Calculated properties

P2Se7 [P-1, triclinic]
functional: r²SCAN+rVV10
average Bader charge of P: 0.48 e
average Bader charge of Se: -0.14 e

LaNi2B2 [C2/c, monoclinic]
functional: r2SCAN
average Bader charge of La: 1.52 e
average Bader charge of Ni: -0.23 e
average Bader charge of B: -0.53 e

Cu4GaP10 [R3m, rhombohedral]
functional: r2SCAN
average Bader charge of Cu: 0.22 e
average Bader charge of Ga: 0.57 e
average Bader charge of P: -0.15 e

Fe4Rh3Pt2 [C2/m, monoclinic]
functional: r2SCAN
average Bader charge of Fe: 0.74 e
average Bader charge of Rh: -0.39 e
average Bader charge of Pt: -0.89 e

ScAgIn2 [P4/mmm]
functional: r2SCAN
average Bader charge of Sc: 1.44 e
average Bader charge of Ag: -0.67 e
average Bader charge of In: -0.38 e

Sr3Mg9Zn2 [Immm, orthorhombic]
functional: r2SCAN
average Bader charge of Sr: 1.26 e
average Bader charge of Mg: 0.26 e
average Bader charge of Zn: -3.07 e

La6SbAs2P3 [C2/m]
functional: r²SCAN+rVV10
average Bader charge of La: 1.68 e
average Bader charge of Sb: -1.53 e
average Bader charge of As: -1.67 e
average Bader charge of P: -1.74 e

VCrB4 [P6/mmm, hexagonal]
functional: r2SCAN
average Bader charge of V: 1.35 e
average Bader charge of Cr: 1.11 e
average Bader charge of B: -0.61 e

Sr2ZnO3 [Immm]
functional: r2SCAN
average Bader charge of Sr: 1.56 e
average Bader charge of Zn: 1.13 e
average Bader charge of O: -1.42 e

PuHI2 [R3m, rhombohedral]
functional: r²SCAN+rVV10
average Bader charge of Pu: 1.71 e
average Bader charge of H: -0.58 e
average Bader charge of I: -0.56 e

LiRhSnO4 [Imma, orthorhombic]
functional: r2SCAN
average Bader charge of Li: 0.91 e
average Bader charge of Rh: 1.33 e
average Bader charge of Sn: 2.48 e
average Bader charge of O: -1.18 e

SrLu2Se4 [Pnma, orthorhombic]
functional: r²SCAN+rVV10
average Bader charge of Sr: 1.53 e
average Bader charge of Lu: 1.93 e
average Bader charge of Se: -1.34 e

Li3AgSe2 [Ibam, orthorhombic]
functional: r2SCAN
average Bader charge of Li: 0.89 e
average Bader charge of Ag: 0.15 e
average Bader charge of Se: -1.40 e

NaAg2AlF6 [R-3, rhombohedral]
functional: r2SCAN
average Bader charge of Na: 0.90 e
average Bader charge of Ag: 0.80 e
average Bader charge of Al: 2.64 e
average Bader charge of F: -0.86 e

LaAlS3 [P21/c, monoclinic]
functional: r2SCAN
average Bader charge of La: 1.93 e
average Bader charge of Al: 2.35 e
average Bader charge of S: -1.43 e

Ca2Au6In3 [Cmmm]
functional: r2SCAN
average Bader charge of Ca: 1.44 e
average Bader charge of Au: -0.77 e
average Bader charge of In: 0.58 e

CaNi2Al3 [P6/mmm, hexagonal]
functional: r2SCAN
average Bader charge of Ca: 1.36 e
average Bader charge of Ni: -2.18 e
average Bader charge of Al: 1.00 e

TlFe(SeO4)2 [R-3]
functional: r²SCAN+U
average Bader charge of Tl: 0.87 e
average Bader charge of Fe: 2.05 e
average Bader charge of Se: 2.99 e
average Bader charge of O: -1.11 e

Sc2Mg2Tc [I4/mmm, tetragonal]
functional: r2SCAN
average Bader charge of Sc: 1.29 e
average Bader charge of Mg: -0.02 e
average Bader charge of Tc: -2.53 e

PbGa2NpCl8 [P2/m]
functional: r²SCAN+rVV10
average Bader charge of Pb: 1.36 e
average Bader charge of Ga: 0.78 e
average Bader charge of Np: 2.30 e
average Bader charge of Cl: -0.65 e

CaY3Pd4 [P4/mmm, tetragonal]
functional: r2SCAN
average Bader charge of Ca: 1.33 e
average Bader charge of Y: 1.65 e
average Bader charge of Pd: -1.57 e

(N2H6)2(N2H5)2(P6O18) [P-1, triclinic]
functional: r²SCAN+rVV10
average Bader charge of P: 3.86 e
average Bader charge of O: -1.56 e
average Bader charge of N: -0.83 e
average Bader charge of H: 0.52 e

SrBr2 [Pnma]
functional: r²SCAN+rVV10
average Bader charge of Sr: 1.60 e
average Bader charge of Br: -0.80 e

Pd6Au2Zn [C2/m, monoclinic]
functional: r2SCAN
average Bader charge of Pd: -0.06 e
average Bader charge of Au: -0.11 e
average Bader charge of Zn: 0.58 e